Simulation summary

DFT-r2SCAN predicts that Zr4AgAu3 in No. 99 has a volume-specific absorption cross-section σ_abs/V of a small sphere in H₂O (400–700 nm) of 12 μm²/μm³ and a volume-specific absorption cross-section σ_abs/V of a small sphere in H₂O (700–1350 nm) of 4.7 μm²/μm³. DFT-r2SCAN predicts that AuHf4N2S in No. 187 has a volume-specific absorption cross-section σ_abs/V of a small sphere in H₂O (400–700 nm) of 19 μm²/μm³ and a volume-specific absorption cross-section σ_abs/V of a small sphere in H₂O (700–1350 nm) of 3.9 μm²/μm³. DFT-r2SCAN predicts that Ba2Pt8As in No. 38 has a volume-specific absorption cross-section σ_abs/V of a small sphere in H₂O (400–700 nm) of 16 μm²/μm³ and a volume-specific absorption cross-section σ_abs/V of a small sphere in H₂O (700–1350 nm) of 4.8 μm²/μm³. DFT-r2SCAN gives La3MgCu3 in Cmcm a volume-specific absorption cross-section σ_abs/V of a small sphere in H₂O (400–700 nm) of 25 μm²/μm³ and a volume-specific absorption cross-section σ_abs/V of a small sphere in H₂O (700–1350 nm) of 4.1 μm²/μm³. DFT-r2SCAN gives Ni2Ru2Ir5 in P-1 a volume-specific absorption cross-section σ_abs/V of a small sphere in H₂O (400–700 nm) of 7.1 μm²/μm³ and a volume-specific absorption cross-section σ_abs/V of a small sphere in H₂O (700–1350 nm) of 1.6 μm²/μm³. DFT-r2SCAN predicts that YZn11Ge in No. 12 has a volume-specific absorption cross-section σ_abs/V of a small sphere in H₂O (400–700 nm) of 8.0 μm²/μm³ and a volume-specific absorption cross-section σ_abs/V of a small sphere in H₂O (700–1350 nm) of 2.9 μm²/μm³. DFT-r2SCAN predicts that SrCaAg in I4mm has a volume-specific absorption cross-section σ_abs/V of a small sphere in H₂O (400–700 nm) of 60 μm²/μm³ and a volume-specific absorption cross-section σ_abs/V of a small sphere in H₂O (700–1350 nm) of 6.0 μm²/μm³. DFT-r2SCAN gives Sr4Pd4Si in No. 86 a volume-specific absorption cross-section σ_abs/V of a small sphere in H₂O (400–700 nm) of 33 μm²/μm³ and a volume-specific absorption cross-section σ_abs/V of a small sphere in H₂O (700–1350 nm) of 6.8 μm²/μm³. DFT-r2SCAN predicts that ZrPdAu4 in No. 12 has a volume-specific absorption cross-section σ_abs/V of a small sphere in H₂O (400–700 nm) of 13 μm²/μm³ and a volume-specific absorption cross-section σ_abs/V of a small sphere in H₂O (700–1350 nm) of 4.5 μm²/μm³. r2SCAN+rVV10 gives La7BiBr12 in No. 166 a volume-specific absorption cross-section σ_abs/V of a small sphere in H₂O (400–700 nm) of 13 μm²/μm³ and a volume-specific absorption cross-section σ_abs/V of a small sphere in H₂O (700–1350 nm) of 14 μm²/μm³. DFT-r2SCAN predicts that Ag3In2Sn in No. 63 has a volume-specific absorption cross-section σ_abs/V of a small sphere in H₂O (400–700 nm) of 11 μm²/μm³ and a volume-specific absorption cross-section σ_abs/V of a small sphere in H₂O (700–1350 nm) of 2.7 μm²/μm³. DFT-r2SCAN gives SrNiGe2 in Cmcm a volume-specific absorption cross-section σ_abs/V of a small sphere in H₂O (400–700 nm) of 20 μm²/μm³ and a volume-specific absorption cross-section σ_abs/V of a small sphere in H₂O (700–1350 nm) of 8.8 μm²/μm³. DFT-r2SCAN predicts that Ta3Nb2W3 in No. 71 has a volume-specific absorption cross-section σ_abs/V of a small sphere in H₂O (400–700 nm) of 12 μm²/μm³ and a volume-specific absorption cross-section σ_abs/V of a small sphere in H₂O (700–1350 nm) of 5.0 μm²/μm³. DFT-r2SCAN gives Ti4AuSbN2 in No. 187 a volume-specific absorption cross-section σ_abs/V of a small sphere in H₂O (400–700 nm) of 17 μm²/μm³ and a volume-specific absorption cross-section σ_abs/V of a small sphere in H₂O (700–1350 nm) of 4.7 μm²/μm³. DFT-r2SCAN predicts that Y2Ni in No. 62 has a volume-specific absorption cross-section σ_abs/V of a small sphere in H₂O (400–700 nm) of 17 μm²/μm³ and a volume-specific absorption cross-section σ_abs/V of a small sphere in H₂O (700–1350 nm) of 6.6 μm²/μm³. DFT-r2SCAN gives Sc4GeCSb in Cmcm a volume-specific absorption cross-section σ_abs/V of a small sphere in H₂O (400–700 nm) of 13 μm²/μm³ and a volume-specific absorption cross-section σ_abs/V of a small sphere in H₂O (700–1350 nm) of 6.2 μm²/μm³.